Computed values

BaYGe2 in P21/c, monoclinic was studied in r²SCAN, where its conventional cell volume (Z = 20) equals 2269 Å³ and its volume per atom equals 28.36 Å³.
SrCaNBr in P-3m1, trigonal was studied in r²SCAN, where its conventional cell volume (Z = 2) equals 179.1 Å³.
Within SevenNet-0 (machine-learned potential), Hf3Cu in P4/mmm, tetragonal is found to have a conventional cell volume of 79.32 Å³ and a number of atoms in the cell of 4.
Within r²SCAN, KNaC2 in P63/mmc, hexagonal is found to have a conventional cell volume of 163.5 Å³, a number of formula units Z of 2 and a volume per atom of 20.44 Å³.
Within SevenNet-l3i5 (machine-learned potential), CdHgZnTe3 in Imm2, orthorhombic is found to have a conventional cell volume (Z = 2) of 410.1 Å³.
Within PBEsol, Zn2STe in P3m1, trigonal is found to have a conventional cell volume of 93.84 Å³ and a number of formula units Z of 1.
Within PBEsol, NpAl4 in Imma, orthorhombic (remark: not the ground state) is found to have a conventional cell volume (Z = 4) of 364.4 Å³ and a volume per atom of 18.22 Å³.
Within optPBE-vdW, MoIrGeSi in Cmmm, orthorhombic is found to have a conventional cell volume (Z = 4) of 231.7 Å³.
rock-salt NpP was studied in PBEsol, where its conventional cell volume (Z = 4) equals 168.4 Å³.
Within r²SCAN, Pr3Ni6Si2 in Im-3m, cubic is found to have a conventional cell volume (Z = 4) of 714.6 Å³.
Within r2SCAN+U+rVV10, Na2CrSnBr6 in P1, triclinic is found to have a conventional cell volume (Z = 1) of 291.0 Å³ and a volume per atom of 29.10 Å³.
Within LDA, CuRh2Se4 in Fd-3m is found to have a conventional cell volume (56 atoms) of 1042 Å³ and a volume per atom of 18.60 Å³.